{"formula": "Ag2RuF6", "sg": "P42/mnm", "xc": "r²SCAN", "remark": "the magnetic order is undecided", "maximum magnetic moment on an individual atom [μ_B]": 1.16, "magnetization [T]": 0.17, "energy by which FM order is favored over the best competing order [meV per magnetic atom]": 0.0}
{"formula": "cesium europium fluoride CsEu₂F₇", "sg": "Cmmm", "xc": "r2SCAN+rVV10", "remark": "the magnetic order is undecided", "maximum magnetic moment on an individual atom [μ_B]": 5.87, "magnetization [T]": 0.00, "energy by which FM order is favored over the best competing order [meV per magnetic atom]": -1}